| Crystal | Theory | Remark | Allen-Feldman thermal conductivity at 300 K [W/(m K)] | Thermal diffusivity at 300 K [mm²/s] |
|---|---|---|---|---|
| melt-quenched amorphous (In2O3)0.379(ZnO)0.359(WO3)0.262 | r2SCAN+rVV10 | a learned potential made the glass; this method failed its lab check; its conductivities tend to be low | 0.692 | 0.283 |
| amorphous Sb28Se62Te10 | r2SCAN+rVV10 | a learned potential made the glass; this method failed its lab check; its conductivities tend to be low | 0.162 | 0.125 |
| melt-quenched amorphous (ZnO)0.788(In2O3)0.212 | r2SCAN+rVV10 | a learned potential made the glass; this method failed its lab check; its conductivities tend to be low | 0.795 | 0.298 |
| melt-quenched amorphous Si0.81Zr0.19O0.528N0.981 | r2SCAN+rVV10 | a learned potential made the glass; this method failed its lab check; its conductivities tend to be low | 1.01 | 0.500 |